DFT results

Task: estimate the r²SCAN result for GdCuO₂ (space group R3̄m).
Answer: volume of the conventional unit cell (hexagonal axes, Z = 3) 192.0 Å³

Task: estimate the PBEsol result for GaIn₃O₆ (space group R3).
Answer: unit cell volume (hexagonal axes) 358.4 Å³ and number of formula units Z 3

Task: estimate the PBEsol result for BaHfP₂ (space group C2/m).
Answer: conventional cell volume 188.2 Å³ and number of atoms in the cell 8

Q: What does LDA give for AuCl (space group I4/mmm)?
A: The volume of the conventional unit cell (Z = 4) is 157.7 Å³.

Q: What does PBEsol give for NpBi2 (space group Cmce)?
A: The volume of the conventional unit cell (24 atoms) is 687.1 Å³ and the volume per atom is 28.63 Å³.

Task: estimate the SevenNet-l3i5+D3(BJ) (machine-learned potential) result for orthorhombic tridymite (SiO2) (space group C2221).
Answer: unit cell volume 352.2 Å³, number of formula units Z 8 and volume per atom 14.67 Å³

Q: What does r²SCAN give for NbO (space group R3̄m)?
A: The conventional cell volume (hexagonal axes, Z = 3) is 65.18 Å³.

Q: What does LDA give for cubic perovskite LaScO₃?
A: The unit cell volume is 63.75 Å³ and the number of formula units Z is 1.

Task: estimate the PBEsol result for Rb₂Ag₂ThS₄ (space group C2/m).
Answer: conventional cell volume 458.2 Å³ and number of atoms in the cell 18

Q: What does PBE give for W2Co3Si (space group P63/mmc)?
A: The volume of the unit cell is 145.3 Å³ and the number of formula units Z is 2.

Task: estimate the r²SCAN result for HfFeRhIn (space group P4/nmm).
Answer: unit cell volume (Z = 2) 125.2 Å³

Q: What does BLYP give for BaAg₂SiS₃Se (space group Cm)?
A: The unit cell volume is 419.6 Å³ and the number of formula units Z is 2.

Task: estimate the PBEsol result for ZrIrAuIn (space group F4̄3m).
Answer: cell volume V (Z = 4) 287.7 Å³

Task: estimate the r²SCAN result for CaYPt₄In₂ (space group P6̄m2).
Answer: unit cell volume (8 atoms) 162.3 Å³

Q: What does r²SCAN give for TiWB₂ (space group Amm2)?
A: The unit cell volume (8 atoms) is 81.92 Å³.

Task: estimate the rev-vdW-DF2 result for K2PtSe2 (space group Immm).
Answer: unit cell volume (10 atoms) 271.2 Å³

Task: estimate the PBEsol result for MgCu₄Sn (space group F4̄3m).
Answer: cell volume V (24 atoms) 338.6 Å³

Task: estimate the PET-OMAD-S+D3(BJ) (machine-learned potential) result for Ga₃As₂Sb (space group I4̄m2).
Answer: unit cell volume (12 atoms) 285.0 Å³

Task: estimate the AM05 result for Co₂WAl₃ (space group P4̄m2).
Answer: cell volume (6 atoms) 89.42 Å³ and volume per atom 14.90 Å³

Task: estimate the r²SCAN+rVV10 result for Ca₅P₃ (space group C2/m).
Answer: unit cell volume 790.7 Å³, number of atoms in the cell 32 and volume per atom 24.71 Å³

Q: What does PBEsol give for CoPt₂Cu₂ (space group P3̄m1)?
A: The volume of the unit cell (5 atoms) is 64.99 Å³.

Task: estimate the r²SCAN result for Ni₂Rh (space group P2₁/m).
Answer: cell volume (6 atoms) 71.10 Å³

Q: What does PBEsol give for β-Sn (space group I41/amd)?
A: The volume of the conventional unit cell (4 atoms) is 107.6 Å³.

Task: estimate the r²SCAN result for SrMg₂SnSi (space group I4mm).
Answer: volume of the unit cell 252.9 Å³, number of formula units Z 2 and volume per atom 25.29 Å³

Task: estimate the PBEsol result for Fr₂TiH₆ (space group P3̄m1).
Answer: cell volume 165.1 Å³ and number of formula units Z 1

Q: What does r²SCAN give for Rb2CuCl3 (space group Pnma)?
A: The conventional cell volume is 685.2 Å³, the number of atoms in the cell is 24 and the volume per atom is 28.55 Å³.

Q: What does PET-OMat-S (machine-learned potential) give for Zr₂CS MAX phase?
A: The conventional cell volume is 124.2 Å³ and the number of formula units Z is 2.

Task: estimate the r²SCAN result for CsLaO₂ (space group R3m).
Answer: unit cell volume (hexagonal axes, Z = 3) 255.2 Å³

Task: estimate the r²SCAN+SOC result for MgY₂Ag (space group Fm3̄m).
Answer: volume of the unit cell (Z = 4) 410.4 Å³

Q: What does PBEsol give for AlAsO4 (space group Fd-3m)?
A: The volume of the unit cell is 504.8 Å³, the number of atoms in the cell is 48 and the volume per atom is 10.52 Å³.

Q: What does r²SCAN give for YPdAsP (space group P4/nmm)?
A: The cell volume V (8 atoms) is 150.4 Å³.

Q: What does r²SCAN give for NaF2 (space group C2/m)?
A: The unit cell volume (Z = 4) is 150.2 Å³.